{"formula": "rhombohedral RbNa2VCl6", "sg": "R3", "xc": "r2SCAN+U+rVV10", "distance to the convex hull [meV atom⁻¹]": 64, "volumetric mass density [g/cm3]": 2.52}
{"formula": "LaY7O12", "sg": "C2/c", "case": "Zr on Y's site, site 4b at 0 0.5 0", "xc": "r2SCAN with HSE06 band edges", "remark": "further charges may be stable", "number of unpaired spins in charge state +1": 0.00, "number of unpaired spins in charge state 0": 1}
{"formula": "CuMnAs(110)/BaPdS2(110) interface", "xc": "r2SCAN+rVV10", "minimum atom–atom distance between film and substrate [Å]": 2.29, "interfacial dipole energy [eV]": 1.26}
{"formula": "hexagonal RbScO2", "sg": "P63/mmc", "xc": "PET-OMAD-S (machine-learned potential)", "softest optical mode frequency at q = 0 (negative if unstable) [cm-1]": 67.85}
{"formula": "rhombohedral Au2Pd2SnSb", "sg": "R3m", "xc": "DFT-PBEsol", "electronic density of states near the Fermi level (within about 0.2 eV) [states/eV per atom]": 0.399, "polarization-averaged intraband plasma energy [eV]": 4.823, "ω_p (basal plane) [eV]": 5.256, "Drude plasma energy ħω_p along the c axis [eV]": 3.811, "bulk resistivity × MFP, directional mean [10⁻¹⁶ Ω m²]": 15.76, "resistivity–mean free path product in the basal plane [10⁻¹⁶ Ω m²]": 13.73}
{"formula": "orthorhombic Ba4B2ON4", "sg": "Cmce", "case": "Be replacing B", "xc": "r2SCAN with HSE06 band edges", "remark": "further charges may be stable", "full width at half maximum of the emission band at 300 K for electron capture at charge 0 [eV]": 0.44}
{"formula": "Au(110)/1L α-In2Se3 (tetrahedral In down)", "xc": "r2SCAN+rVV10", "energy per unit area to separate the interface into unrelaxed slabs [J m⁻²]": 0.634, "interfacial spacing [Å]": 2.49, "work function Φ of the contact [eV]": 5.00, "change in E_vac after adding the 2D layer [eV]": 0.660}
{"formula": "orthorhombic TiFeB3", "sg": "Cmcm", "xc": "DFT-r2SCAN", "elastic stiffness C11 [GPa]": 426, "elastic stiffness C12 [GPa]": 92.2, "elastic stiffness C13 [GPa]": 112, "elastic stiffness C22 [GPa]": 556, "elastic stiffness C23 [GPa]": 81.0, "elastic stiffness C33 [GPa]": 608}
{"formula": "rhombohedral Sc4Ru2PdGa", "sg": "R-3m", "xc": "DFT-r2SCAN", "3d-projected electron count per Sc site in the occupied bands": 1.8, "barycentre of the filled part of the Sc 3d band referenced to the Fermi energy [eV]": -2.14, "4d-projected electron count per Ru site in the occupied bands": 7.5, "barycentre of the filled part of the Ru 4d band referenced to the Fermi energy [eV]": -2.04, "4d-projected electron count per Pd site in the occupied bands": 9.2, "barycentre of the filled part of the Pd 4d band referenced to the Fermi energy [eV]": -3.92}
{"formula": "rhombohedral Sc2GeSe", "sg": "R-3m", "case": "shear strain of +3.38% between the [0001] and [1-100] directions", "xc": "DFT-PBEsol", "softest optical mode frequency at q = 0 (negative if unstable) [cm-1]": 146.6}
{"formula": "monoclinic CrPSe3S", "sg": "C2/m", "case": "calculated at 300 K", "xc": "r2SCAN+rVV10", "cubic anharmonicity of the forces at classical thermal amplitudes as a percentage of the harmonic term": 17, "four-phonon percentage of the total scattering rate of heat-carrying phonons": 5, "100 × κ_C/(κ_P + κ_C)": 1}
{"formula": "monoclinic CrC3O6", "sg": "C2/c", "xc": "r2SCAN+U+rVV10", "site magnetic moment (max.) [Bohr magnetons]": 2.44, "saturation magnetic polarisation J_s [T]": 0.00, "energy advantage of parallel spin alignment over the best alternative arrangement [meV per magnetic atom]": -11}
{"formula": "hexagonal YSH", "sg": "P63/mmc", "xc": "WC", "ΔE_f [eV per atom]": -1.75}
{"formula": "TiSi2NbC4", "sg": "P3m1", "case": "neutral O interstitial, 32-atom cell, from the pure elements", "xc": "MS0", "remark": "doubtful: it includes the strain energy of another functional's geometry", "defect formation enthalpy ΔH_f [eV]": -1.67}
{"formula": "tetragonal Nb2CoIr5", "sg": "I4/mmm", "xc": "DFT (LDA)", "remark": "doubtful: it includes the strain energy of another functional's geometry", "ΔE_f [eV per atom]": -0.55}
{"formula": "Sr8Pt2Au3", "sg": "Cmmm", "xc": "DFT-r2SCAN", "unscreened Drude plasma energy [eV]": 2.27, "lowest bare plasma energy over all polarisations [eV]": 2.12, "lowest plasmon energy [eV]": 9.85, "localized surface plasmon resonance quality factor −ε_1/ε_2 at 633 nm": 0.95, "solar absorptivity of the opaque material [%]": 42, "daylight transmission at 10 nm thickness [%]": 53}
{"formula": "Hf2Si on Si(001), with segregated Zr", "xc": "r2SCAN with HSE06 band edges", "remark": "this method failed its lab check", "n-type barrier height [eV]": 0.24, "p-type barrier height [eV]": 0.88}
{"formula": "hexagonal CaMg3Cu3", "sg": "P63/m", "case": "(0001) facet, 6.3 Å slab", "xc": "HSE03", "electronic density of states near the Fermi level (within about 0.2 eV) [states/eV per atom]": 0.466}
{"formula": "orthorhombic ordered Ta0.75Nb0.25Pt", "sg": "Fmm2", "xc": "PET-OMAD-S (machine-learned potential)", "bulk modulus B [GPa]": 246}
{"formula": "SiO2(101) [I-42d]/ZrSiO4(110) interface", "xc": "r2SCAN+rVV10", "minimum atom–atom distance between film and substrate [Å]": 1.66}
{"formula": "orthorhombic Nb13W3", "sg": "Amm2", "xc": "DFT-r2SCAN", "Drude plasma frequency [eV]": 7.25, "Fermi-surface rms average of v_F [×10⁵ m/s]": 5.54, "ρ_0λ product [×10⁻¹⁶ Ω m²]": 5.63, "min. plasma freq. [eV]": 7.22, "highest plasma frequency ω_p in any direction [eV]": 7.27, "ρλ product along the best axis [×10⁻¹⁶ Ω m²]": 5.58}
{"formula": "Ca2DyUO6", "sg": "R3", "xc": "DFT-HSE06", "remark": "4f levels left out", "calculated min. direct gap [eV]": 4.05}
{"formula": "tetragonal MgNi2RhN", "sg": "P4/mmm", "xc": "DFT-r2SCAN", "remark": "metallic, and in good metals electrons carry most of the heat", "K/μ": 3.02, "longitudinal sound velocity [km s⁻¹]": 6.18, "transverse wave speed c_T [km s⁻¹]": 2.96, "Debye sound velocity v_D [km s⁻¹]": 3.33, "θ_Debye [K]": 438, "κ_ph,min [W/(m·K)]": 1.3}
{"formula": "tetragonal VFe5", "sg": "P4/mmm", "xc": "DFT-r2SCAN", "average Bader charge of V [e]": 0.83, "average Bader charge of Fe [e]": -0.17}